First-principles data

| Compound | Symmetry | Method | Result |
|---|---|---|---|
| SnNa2I4 | Cmmm, #65 | DFT-r2SCAN | volume of the unit cell 540.6 Å³; number of formula units Z 2; volume per atom 38.61 Å³ |
| Co3Fe | I4/mmm, #139 | SevenNet-l3i5 (machine-learned potential) | volume of the unit cell 86.32 Å³; number of atoms in the cell 8 |
| Sn3HfS7Se | P3m1, #156 | SevenNet-0+D3(BJ) (machine-learned potential) | volume of the unit cell (12 atoms) 269.0 Å³ |
| HfZn4N4 | R-3m, #166 | DFT-r2SCAN | volume of the unit cell (hexagonal axes, Z = 3) 335.9 Å³ |
| TaAg8 | I4/mmm | PET-OMAD-S (machine-learned potential) | volume of the unit cell (Z = 2) 301.2 Å³ |
| Cu2S | F-43m, #216 | DFT-PBEsol | volume of the unit cell 167.4 Å³; number of formula units Z 4; volume per atom 13.95 Å³ |
| LiRh2Ge2 | P4/mbm | DFT-r2SCAN | volume of the unit cell (10 atoms) 145.7 Å³ |
| VHf3P4 | P3m1, #156 | DFT-r2SCAN | volume of the unit cell (Z = 1) 137.8 Å³ |
| L21 AlNi2V | - | SCAN+rVV10 | volume of the unit cell (Z = 4) 186.4 Å³; volume per atom 11.65 Å³ |
| IrRu2O7 | Cc, #9 | r²SCAN+rVV10 | volume of the unit cell 416.8 Å³; number of atoms in the cell 40 |
| ZnMg2O3 | Immm, #71 | SevenNet-0+D3(BJ) (machine-learned potential) | volume of the unit cell (Z = 2) 114.1 Å³ |
| Al3Nb3Ti2 | Pmmm, #47 | DFT-r2SCAN | volume of the unit cell 134.1 Å³; number of formula units Z 1 |